{"formula": "BaZn2(BO3)2", "sg": "P212121, orthorhombic", "case": "wavelength: 193, thickness: 1000, diameter: 30, bias: 2, gap: HSE06, bands: semilocal", "xc": "HSE06, with r²SCAN's spin-orbit correction", "calculated bandgap of the photodiode absorber [eV]": 5.20}
{"formula": "silicon disulfide (SiS2)", "sg": "P42/mcm, tetragonal", "case": "wavelength: 248, thickness: 2000, diameter: 50, bias: 3, gap: HSE06, bands: semilocal", "xc": "HSE06, without spin-orbit coupling", "calculated bandgap of the photodiode absorber [eV]": 4.21}
{"formula": "AlGeO3", "sg": "P-31m, trigonal", "case": "wavelength: 213, thickness: 1200, diameter: 40, bias: 3, gap: HSE06, bands: semilocal, electron mobility: 60", "xc": "HSE06, with r²SCAN's spin-orbit correction", "remark": "with an input set by hand", "calculated bandgap of the photodiode absorber [eV]": 5.04}